According to DFT-r2SCAN, V₂Mo₂O₁₁ (space group Imm2) has an optical permittivity ε_opt of 5.19.
According to DFT-HSE06, Rh₂S₃ (space group Pbcn) has an optical permittivity ε_opt of 15.9, an index of refraction (n) of 3.99, a birefringence Δn of 0.141, a reflectivity below the band gap of 0.359 and an electronic polarizability of 15.7 Å³ per formula unit.